Computed values

With r2SCAN+rVV10, we obtain for SnBr2 in P-3m1 a net moment per formula unit of 0.00 μB.

Calculations on CdCu2SiS4 in Pmn2_1 with DFT-HSE06 yield a magnetic moment of 0.00 μB/formula unit.

Calculations on MnReGe2 in P6_3/mmc with DFT-r2SCAN (remark: the magnetic order is undecided) yield a net magnetic moment of 2.91 μB/formula unit.

With DFT-r2SCAN, we obtain for CaCu5-type Fe5Y in P6/mmm a total spin moment of 12.13 μB/formula unit.

With DFT-r2SCAN, we obtain for Y2FeNi in P4/mmm (remark: another spin order may be lower) a total magnetic moment of 1.82 μB/formula unit.

With DFT-r2SCAN, we obtain for CuLuAsO in P4/nmm a total spin moment of 0.00 μB per formula unit.

With r2SCAN+U, we obtain for Mg4Cu11O15 in Pmm2 a net moment per formula unit of 0.00 μB.

Calculations on Lu2OsO5 in C2/m with DFT-r2SCAN yield a total magnetic moment of 1.00 μB/formula unit.

Calculations on Au6Ti in I4/mmm with DFT-r2SCAN yield a net moment of 0.00 μB per formula unit.

Calculations on Zn4CoY in Pmma with DFT-r2SCAN yield a net magnetic moment per formula unit of 0.00 μB.

With DFT-r2SCAN, we obtain for GeTc2O6 in P-31m a net moment per formula unit of 0.00 μB.

Calculations on Sr2La4Al6O16(O2) in Pm with DFT-r2SCAN yield a magnetic moment of 0.00 μB per formula unit.